Simulation summary

| Compound | Symmetry | Method | Result |
|---|---|---|---|
| IrBO<sub>3</sub> | R-3c | HSE06 | unit cell volume (hexagonal axes) 275.8 Å³; number of atoms in the cell 30 |
| Hg<sub>8</sub>S<sub>3</sub>Se<sub>4</sub>Te | P4/mmm | PET-MAD-S 1.6 (machine-learned potential) | volume of the unit cell 378.9 Å³; number of atoms in the cell 16 |